Calculated properties

* Ta2NbN3 (R32, No. 155), +2.4% isotropic strain within the (0001) plane: DFT (r2SCAN) strain along the (0001) plane normal -0.772 %
* WOSCl (C2): DFT (r2SCAN) total magnetic moment per atom 0.00 μB per atom
* K3Os4O12 (P4/mmm): DFT (r2SCAN) maximum local moment m_max 0.89 μB, volume magnetization μ_0M 0.00 T, absolute DOS spin polarization at E_F 0.0 %, energy by which FM order is favored over the best competing order -90 meV per magnetic atom
* BaCoFe3O7 (P1, No. 1): r2SCAN+U atomic volume 13.2 A^3/atom
* β-cristobalite SiO2 (I-42d, No. 122), +2.25% isotropic strain within the (001) plane: non-SCC DFTB (tight binding) E_strain 1.776 meV atom⁻¹, mean biaxial stress (tension positive) 0.898 GPa
* antifluorite K2S: GLLB-SC theoretical VBM–CBM gap 6.09 eV
* Na2SO4 (C2, No. 5): hybrid DFT (HSE06) ΔE_f -1.82 eV/atom [experiment: Na2SO4 (Fddd): formation enthalpy -1385 kJ/mol (298 K)]
* NaLi2Co3O6 (C2/m): DFT-PBEsol bulk elastic modulus 156 GPa
* GaBAs2 (R3m, No. 160): HSE06@PBE (remark: doubtful: the step to a band edge, which was taken from another method's bands, may not hold here) theoretical E_g^dir 1.072 eV
* TlLuSi2O7 (C2): DFT (r2SCAN) (remark: without LO-TO splitting) maximum zone-center phonon frequency (no LO-TO splitting) 1109 cm^-1
* YNiAs (P-6m2, No. 187): DFT (r2SCAN) total magnetic moment per atom 0.00 μB per atom
* Hf2BeAl3 (P63/mmc, No. 194): DFT (r2SCAN) modulus of elasticity in shear 107.3 GPa, elastic modulus 252 GPa
* WS2, sheet: revTPSS E_vac − E_VBM 5.75 eV
* ZrGa2Al (Fm-3m, No. 225): SevenNet-l3i5 (machine-learned potential) lowest optical-branch frequency at the BZ center (negative for an imaginary mode) -52.60 cm^-1
* Hf (Fm-3m, No. 225): DFT-PBE DOS near E_F (about ±0.2 eV) 1.494 states/eV per atom, ⟨v_F⟩ 4.455 10⁵ m/s
* SrGe2P2 (P42mc, No. 105): DFT (r2SCAN) D_calc 4.15 g cm⁻³, ΔE vs. competing phases 21 meV atom⁻¹, cohesive energy (E_coh) 3.84 eV/atom
* U4Os7Si6 (Im-3m, No. 229): DFT (r2SCAN) D_calc 14.65 g cm⁻³, ΔE vs. competing phases 15 meV atom⁻¹, cohesive energy (E_coh) 6.88 eV/atom
* Cs2HgGeTe4 (I-42m, No. 121): r2SCAN+rVV10 bulk elastic modulus 19 GPa
* NaInF4 (I41/amd, No. 141): r2SCAN, harmonic min. optical phonon freq. at Γ (DFT-r2SCAN, neg. if imag.) 12 cm^-1, frequency of the top phonon branch at Γ at the r2SCAN level, ignoring LO-TO splitting 481 cm^-1, r2SCAN minimum phonon frequency ω_min over cell-doubling modes (< 0 if imaginary) 59 cm^-1, max. imag. phonon freq. (r2SCAN, listed as negative, 0 if none) 0 cm^-1, maximum phonon frequency (r2SCAN) 481 cm^-1, avg. phonon freq. (DFT, r2SCAN) 261 cm^-1
* SrAgP (P63/mmc, No. 194): HSE06@PBE theoretical VBM–CBM gap 1.01 eV
* KNb3O8 (Cmcm): r2SCAN+rVV10 D_calc 4.15 g cm⁻³, ΔE vs. competing phases 18 meV atom⁻¹, cohesive energy (E_coh) 6.55 eV/atom
* Ba2AuBi (Fm-3m, No. 225): DFT (r2SCAN) D_calc 7.76 g cm⁻³, cohesive energy (E_coh) 3.48 eV/atom
* Ca2NdMg4Ge4 (Immm, No. 71): DFT (r2SCAN) atomic volume 22.4 A^3/atom
* B2 MgPd, -1% isotropic strain within the (001) plane: DFT (r2SCAN) D_calc 6.850 g cm⁻³, average nearest-neighbor distance ⟨d_NN⟩ 2.741 Å, shortest Pd–X distance (X in the first shell) 2.741 Å, maximum first-shell bond length around palladium 2.741 Å, strain along the (001) plane normal 2.758 %
* GdRh3B2 (P6/mmm, No. 191): DFT (r2SCAN) D_calc 10.26 g cm⁻³, ΔE vs. competing phases 2 meV atom⁻¹, cohesive energy (E_coh) 6.20 eV/atom, total DOS at the Fermi energy 0.50 per eV per atom
* Ba3Hf3O6(BO3)2 (P-62m, No. 189): DFT (r2SCAN) (remark: without LO-TO splitting) maximum zone-center phonon frequency (no LO-TO splitting) 1338 cm^-1
* Cs2Ta3SnSb4 (R-3m), (0001) surface: r2SCAN+rVV10 surface energy γ 0.16 J m⁻²
* CrNiPt (Imm2, No. 44): DFT (r2SCAN) atomic volume 13.0 A^3/atom
* AlBAs2 (P-4m2, No. 115): DFT-PBEsol G_H 61.54 GPa, E_VRH 152.1 GPa, elastic modulus C11 185.6 GPa, elastic modulus C12 27.69 GPa, elastic modulus C13 62.77 GPa
* Li3BeH5 (I4/mcm, No. 140): DFT (r2SCAN) D_calc 0.83 g cm⁻³, ΔE vs. competing phases 57 meV atom⁻¹, cohesive energy (E_coh) 2.57 eV/atom
* TiSnS2Se2 (P3m1), -2% biaxial strain in the (0001) plane: rSCAN (remark: doubtful: the gap is so narrow that the bands may be crossed or inverted) theoretical E_g^dir 0.321 eV
* Tl2PbSe2 (P-3m1): HSE06+D3 theoretical VBM–CBM gap 0.00 eV